According to r²SCAN+rVV10, amorphous Al2O3-ZrO2-K2O-B2O3 (molar ratio 40.8:33.3:14.2:11.7) (remark: a learned potential made the glass) has a specific heat capacity in the harmonic approximation at 500 K of 0.815 kJ/(kg K) and a specific heat capacity in the harmonic approximation at 600 K of 0.855 kJ/(kg K).

At the r²SCAN with HSE06 band edges level, a Vac(O) center in ordered Zr0.5Ti0.5O2 in No. 13 (4g (0.24, 0.08, 0.59)) (remark: further charges may be stable) shows a number of unpaired electrons (q = +2) of 0.00, a number of unpaired electrons (q = +1) of 1 and a number of unpaired electrons (q = 0) of 0.00.

At the DFT-r2SCAN level, Lu2Hf2O7 in No. 12 shows a mean energy of the longitudinal polar phonons of 68 meV.

At the DFT-r2SCAN level, Ta7Co6 in R-3m shows an average volume per atom of 14 Å3/atom.

Experimentally, BaZnF4 (Cmc21) has a refractive index of 1.5155 (single crystal, middle principal value, along polar a axis (A21am setting)) and a refractive index of 1.517 (at 530 nm, along c). At the r²SCAN shifted to the HSE06 gap level, BaZnF4 in No. 36 shows a na(589 nm) of 1.54, a b-axis refractive index at 589 nm of 1.52 and a refractive index for 589 nm light polarised parallel to the c-axis of 1.53.

At the r²SCAN+rVV10 with HSE06 band edges level, the ML h-BN/NiSi2(110) interface shows a φBn of 3.318 eV and a φBp of 2.303 eV.

At the DFT-r2SCAN level, Ru5Al4Sn in No. 123 shows a ρλ figure of merit along the worst transport axis of 10.6 ×10⁻¹⁶ Ω m².

According to DFT-r2SCAN, a random substitutional alloy of Cr0.75Nb0.25 in No. 229 has a mixing energy of 163.3 meV per atom, an interaction parameter Ω of 0.871 eV per shared site, a mass per unit volume of 7.18 g/cm³ and an excess volume over the linear Vegard interpolation between end members of 1.7 %.

At the r²SCAN+rVV10 with HSE06 band edges level, an In(Cd) center in MgCd2Te3 in No. 9 (4a (0.0, 0.25, 0.5), allowed μi giving the lowest defect ΔHf) shows a formation energy (charge +1, Fermi level at VBM) of -0.96 eV and a formation energy (charge -1, Fermi level at VBM) of 2.94 eV.

According to PET-OMAD-S (machine-learned potential), an ultrathin sheet of ordered In0.75Ga0.25Te (uniaxially strained by -1.5% along a shortest lattice vector) has a ΔE vs. the undeformed cell of 1.168 meV per atom and a σ2D (uniaxial, tensile positive) of -0.645 N/m.

At the r²SCAN+rVV10 level, Ta4MoSe10 in No. 160 shows a Ta 5d partial density of states at the Fermi level per eV per Ta atom of 1.03, a Mo 4d partial density of states at the Fermi level per eV per Mo atom of 0.067 and a Se 4p partial density of states at the Fermi level per eV per Se atom of 0.12.

At the DFT-r2SCAN level, BaMnNiP2 in No. 119 shows a modulus of rigidity (G) of 39.4 GPa, a modulus of elasticity of 99.1 GPa, a Poisson's ratio of 0.26, a mass per unit volume of 5.35 g/cm³, a hydrostatic bulk modulus of 68.0 GPa and an elastic anisotropy (universal index) of 0.29.